monolayer PbI2 on ZrC(100) was studied in r²SCAN+rVV10, where its unrelaxed interfacial cleavage energy equals 0.312 J/m^2, its monolayer–substrate separation equals 3.38 Å, its work function Φ of the contact equals 3.94 eV and its change in vacuum level upon adsorption of the 2D material equals -0.154 eV. Within r²SCAN, GaZnAu$_6$ [P$\bar{1}$] is found to have an absolute value of eQV_zz/h at the gallium nucleus of 38.1 MHz and a highest-frequency Ga NQR line of 19.1 MHz. Within r²SCAN+rVV10, Fr$_2$SbCl$_5$ [I4mm] is found to have an atomic volume of 35.6 Å3/atom. BaFe2Se3 [Pm] was studied in r²SCAN+rVV10, where its stiffness coefficient c$_{46}$ equals 3.4 GPa. Within r²SCAN with HSE06 band edges, Mn on Mg's site in Mg3Al2Si3O12 [Ia-3d] (remark: Its formation energy is below zero at every Fermi level, so either the crystal takes up this defect in bulk, or a competing phase that would limit it isn't listed) is found to have a zero-phonon line for electron capture in charge state +1 of 4.92 eV, a relaxation energy E$_{rel}$ (electron capture, initial charge +1) of 1.56 eV, a mean phonon energy of the q → q − 1 electron-capture transition with q = +1 of 74 meV, a lower-bound Huang-Rhys factor for capture of an electron by the defect with charge +1 of 21.1, a classical energy barrier to non-radiative electron capture by the defect in charge state +1 of 1.81 eV and an emission peak energy for radiative electron capture in charge state +1 of 3.36 eV. Within HSE, YAs$_3$S$_6$ [P2$_1$/m] is found to have a computed E$_g$ (direct) of 1.34 eV and a computed band gap with SOC of 1.34 eV. Within r²SCAN+rVV10, PuFr$_2$Se$_3$ [C2/m] is found to have a ⟨q$_{Bader}$⟩(Fr) of 0.78 e, a ⟨q$_{Bader}$⟩(Pu) of 1.85 e and a ⟨q$_{Bader}$⟩(Se) of -1.13 e. amorphous Hf$_{0.53}$Ba$_{0.35}$Zr$_{0.12}$O$_x$ was studied in r²SCAN+rVV10 (remark: a learned potential made the glass; this method failed its lab check; its conductivities tend to be low), where its Allen–Feldman thermal conductivity κ$_{AF}$ at T = 100 K equals 0.330 W/(m K), its Allen–Feldman thermal conductivity κ$_{AF}$ at T = 150 K equals 0.429 W/(m K), its Allen–Feldman thermal conductivity κ$_{AF}$ at T = 200 K equals 0.502 W/(m K), its Allen–Feldman thermal conductivity κ$_{AF}$ at T = 250 K equals 0.554 W/(m K), its Allen–Feldman thermal conductivity κ$_{AF}$ at T = 400 K equals 0.635 W/(m K) and its Allen–Feldman thermal conductivity κ$_{AF}$ at T = 500 K equals 0.659 W/(m K). Zr3PdPt2Al3 [P-62m] was studied in r²SCAN, where its unscreened Drude ħω_p equals 3.08 eV, its lowest bare plasma energy over all polarisations equals 0.93 eV, its lowest plasmon frequency equals 16.16 eV, its solar absorptance α$_s$ (opaque) equals 44 %, its T$_{vis}$ of a 10 nm film equals 17 % and its width of the hyperbolic region equals 0.35 eV. Within HSE06 with spin–orbit coupling, electrons as charge carriers in PtSeO$_3$ [P2$_1$/m] is found to have a (S²σ/τ)_max at T = 300 K of 11 ×10¹⁰ W/(m K² s), a (S²σ/τ)_max at T = 600 K of 26 ×10¹⁰ W/(m K² s) and a (S²σ/τ)_max at T = 900 K of 42 ×10¹⁰ W/(m K² s). Within r²SCAN+rVV10, BiSn$_2$In [I$\bar{4}$2d] is found to have a V$_{zz}$(Bi) of 1.85 ×10²¹ V/m², an asymmetry parameter of the electric field gradient at Bi of 0.00, an absolute value of eQV_zz/h at the bismuth nucleus of 18.8 MHz and a highest-frequency Bi NQR line of 3.14 MHz. TiPu$_2$Rb$_2$Se$_6$ [C2/m] was studied in r²SCAN+rVV10, where its computed VBM–CBM gap equals 0.06 eV. Experiment gives CuAsS (lautite, Pna21) a density of 4.878 g/cm³ (from X-ray cell). Within r²SCAN, CuAsS [Pbcn] is found to have a ρ of 4.903 g/cm3, a mean nearest-neighbour (NN) spacing of 2.274 Å, a cell parameter a of 11.37 Å, a b of 6.551 Å, a lattice parameter c of 18.60 Å and an average of the 4 shortest interatomic distances from the S site of 2.284 Å. Ba4LaTa10O30 [Imm2] was studied in r²SCAN, where its atomic volume equals 13.8 Å3/atom. Pt$_2$Rh$_7$ [P$\bar{3}$1m] was studied in r²SCAN, where its shear modulus equals 146 GPa, its Young's modulus equals 372 GPa, its Poisson's coefficient ν equals 0.28, its ρ equals 14.6 g/cm3, its bulk modulus −V(∂P/∂V) equals 281 GPa and its universal anisotropy index A^U equals 0.26. Within r²SCAN, TcLiKF$_6$ [P$\bar{3}$1c] is found to have a formation enthalpy of -2.83 eV/atom. Within HSE06 with spin–orbit coupling, holes in RbVO2(IO3)2 [P-1] (remark: The holes are so heavy that they may hop rather than move in bands, which the calculation assumes) is found to have a Seebeck coefficient S at T = 900 K and doping concentration 1e+18 cm⁻³ of 821 μV/K, a Seebeck coefficient S at T = 900 K and doping concentration 1e+19 cm⁻³ of 622 μV/K, a Seebeck coefficient S at T = 900 K and doping concentration 1e+20 cm⁻³ of 424 μV/K and a Seebeck coefficient S at T = 900 K and doping concentration 1e+21 cm⁻³ of 228 μV/K. CrLiRb$_2$Br$_6$ [P$\bar{3}$m1] was studied in r²SCAN+U+rVV10, where its Weiss temperature θ$_W$ equals -13 K. Within r²SCAN, SnPt$_8$ [I4/mmm] is found to have a ρλ along the worst axis of 7.95 ×10⁻¹⁶ Ω m². Within r²SCAN, TlC3H2Se [P-1] is found to have an energy above the convex hull of 188 meV/atom, an E$_{coh}$ of 4.60 eV/atom, a ρ of 4.84 g/cm3 and a spin-orbit-corrected formation energy per atom of 0.007 eV/atom. Within MACE-MPA-0 (machine-learned potential), Zn$_2$OS [I$\bar{4}$2d] is found to have a single-crystal elastic constant C44 of 51.62 GPa, a Voigt-Reuss-Hill Poisson ratio ν$_{VRH}$ of 0.329, a longitudinal wave velocity of the polycrystalline aggregate of 5.260 km s⁻¹, a S-wave velocity of the polycrystalline material of 2.657 km s⁻¹ and a Debye characteristic temperature from elastic data of 353.5 K. Within r²SCAN, W–Ni glass (67 at.% W and 33 at.% Ni) (remark: a learned potential made the glass; some cells are partly ordered) is found to have a harmonic specific heat at 100 K of 0.116 J g⁻¹ K⁻¹, a harmonic specific heat at 150 K of 0.143 J g⁻¹ K⁻¹, a harmonic specific heat at 200 K of 0.155 J g⁻¹ K⁻¹, a harmonic specific heat at 250 K of 0.162 J g⁻¹ K⁻¹, a harmonic specific heat at 300 K of 0.166 J g⁻¹ K⁻¹ and a harmonic specific heat at 400 K of 0.170 J g⁻¹ K⁻¹. CdTlF$_2$Br [P4mm] was studied in EV93, where its m$_h$* (harmonic average over directions) equals 1.593 m_e. Within r²SCAN, Sr$_6$Ge$_5$N$_2$ [Pmmn] is found to have a formation enthalpy of -0.78 eV/atom.